Calculated properties

r2SCAN+rVV10 run on LaAsSe [Cmce] finished: states at the Fermi level = 0.001 per eV per atom